First-principles data

In3AlN4 (space group C2/m) was studied in LDA, where its unit cell volume equals 367.3 Å³ and its number of formula units Z equals 4.
TiMo3S8 (space group P-6m2, no. 187) was studied in rVV10, where its unit cell volume equals 225.4 Å³ and its number of atoms in the cell equals 12.
Within PBEsol, Sn5Ge4Si3 (space group Cm, no. 8) is found to have a unit cell volume (24 atoms) of 639.6 Å³.
Within r²SCAN+rVV10, Sn5SSe4 (space group I4/mmm) is found to have a cell volume of 524.4 Å³, a number of atoms in the cell of 20 and a volume per atom of 26.22 Å³.
MnFeO3 (space group I4/m, no. 87) was studied in r²SCAN, where its cell volume (40 atoms) equals 490.0 Å³ and its volume per atom equals 12.25 Å³.
Li5Mo3O12 (space group P-1, no. 2) was studied in r²SCAN+U, where its unit cell volume (40 atoms) equals 570.0 Å³.
ZrNbCN (space group P4/mmm) was studied in PBEsol, where its unit-cell volume equals 45.74 Å³, its number of formula units Z equals 1 and its volume per atom equals 11.43 Å³.
Within revPBE, Li2PbGeS4 (space group I-42m, no. 121) is found to have a volume of the unit cell (16 atoms) of 353.8 Å³.
Within r²SCAN+D4, C8H6I4 (space group P-1, no. 2) is found to have a cell volume of 305.2 Å³, a number of formula units Z of 1 and a volume per atom of 16.95 Å³.
Within PBEsol, Pd3Ge4 (space group R-3m, no. 166) is found to have a unit cell volume (hexagonal axes) of 359.9 Å³ and a number of formula units Z of 3.
Within HSE06, strontium metaborate (SrB2O4) (space group Cccm, no. 66) is found to have a unit-cell volume (Z = 4) of 301.5 Å³.
Within PET-OMat-S (machine-learned potential), BaSrPdZn (space group R3m, no. 160) is found to have a volume of the unit cell (hexagonal axes) of 437.5 Å³ and a number of formula units Z of 3.
LaRhF6 (space group R-3, no. 148) was studied in PBEsol (remark: doubtful), where its unit cell volume (hexagonal axes) equals 387.5 Å³, its number of atoms in the cell equals 24 and its volume per atom equals 16.15 Å³.
Na3SbAs2I2 (space group Fmm2, no. 42) was studied in PET-OMAD-S (machine-learned potential) (remark: doubtful: it relaxed to a cell whose proportions differ from the given one's by over 8%), where its unit cell volume (32 atoms) equals 928.2 Å³ and its volume per atom equals 29.01 Å³.
Within r²SCAN+rVV10, Bi2IrVTe6 (space group P-1) is found to have a cell volume of 2126 Å³ and a number of atoms in the cell of 70.
Within r²SCAN, ZrIr3Si2 (space group C2/m, no. 12) is found to have a conventional cell volume (Z = 6) of 554.4 Å³.
Within r²SCAN+rVV10, antiperovskite Y3AlC is found to have a volume of the conventional unit cell of 115.9 Å³ and a number of atoms in the cell of 5.
Within HSE06, AgScV2Te4 (space group P2_1/m, no. 11) is found to have a unit cell volume (16 atoms) of 413.1 Å³ and a volume per atom of 25.82 Å³.
Within r²SCAN, LiSc2Ag (space group F-43m, no. 216) is found to have a conventional cell volume of 305.0 Å³ and a number of formula units Z of 4.
Within r²SCAN, EuRu2Si2 (space group I4/mmm, no. 139) is found to have a conventional cell volume of 173.9 Å³ and a number of formula units Z of 2.
Within r²SCAN, K2Na2Ba3SrIr12Ge12 (space group P4mm, no. 99) is found to have a volume of the conventional unit cell of 687.4 Å³ and a number of formula units Z of 1.
Within HSE06, Ba2Sn (space group Pnma, no. 62) is found to have a cell volume of 533.6 Å³, a number of atoms in the cell of 12 and a volume per atom of 44.47 Å³.
Within PET-MAD-S 1.6 (machine-learned potential), NbTaC2 (space group P4/mmm, no. 123) is found to have a volume of the unit cell of 44.82 Å³ and a number of formula units Z of 1.
Pt3Ag (space group P-6m2, no. 187) was studied in r²SCAN+rVV10, where its cell volume V (4 atoms) equals 62.40 Å³.